Crystal	Space group	Functional	Remark	Result
orthorhombic Sn5Pb3Si2	Imm2	SevenNet-0 (machine-learned potential)	doubtful: it relaxed to a cell whose proportions differ from the given one's by over 8%	unit cell volume 699.3 Å³; number of formula units Z 2
rhombohedral Y2SH4	R-3m	DFT-r2SCAN	-	unit cell volume (hexagonal axes, Z = 3) 249.9 Å³
monoclinic Cu2PtGa	P21/m	DFT-r2SCAN	-	unit cell volume 106.2 Å³; number of formula units Z 2; volume per atom 13.28 Å³
Pd3Cd3Sb2	Pm	DFT-PBEsol	-	unit cell volume (Z = 1) 153.7 Å³
rhombohedral InGa3Al4Sb8	R3m	MACE-MPA-0 (machine-learned potential)	-	unit cell volume (hexagonal axes, 48 atoms) 1468 Å³
tetragonal Ag2MnPbTe4	I-42m	DFT-HSE06	-	unit cell volume 545.9 Å³; number of formula units Z 2
AgCuZnSiS4	I-4	DFT-r2SCAN	-	unit cell volume (Z = 2) 308.3 Å³
orthorhombic Co5RuAl6	Cmmm	DFT-PBEsol	-	unit cell volume 278.5 Å³; number of formula units Z 2
monoclinic Pb6Zr5Se16	C2/m	rev-vdW-DF2	-	unit cell volume (54 atoms) 1472 Å³
cubic Nb3Mo	Fm-3m	PET-MAD-S 1.6 (machine-learned potential)	-	unit cell volume 279.5 Å³; number of atoms in the cell 16
Ta2Nb4CN2	C2	DFT-PBE	-	unit cell volume 245.8 Å³; number of atoms in the cell 18; volume per atom 13.66 Å³
orthorhombic CoPdGe2	Pmc21	DFT-r2SCAN	-	unit cell volume 116.2 Å³; number of formula units Z 2
tetragonal SrAgSi3	I4mm	DFT-HSE06	-	unit cell volume 197.5 Å³; number of formula units Z 2; volume per atom 19.75 Å³
LiSrAl2InP4	P-42m	PBE+D3	-	unit cell volume (Z = 1) 212.4 Å³
KYbSiS4	P21	DFT-PBE	-	unit cell volume 358.1 Å³; number of atoms in the cell 14
monoclinic Sn6Ge3Pb2Si	C2	DFT-PBE	-	unit cell volume 788.0 Å³; number of atoms in the cell 24; volume per atom 32.83 Å³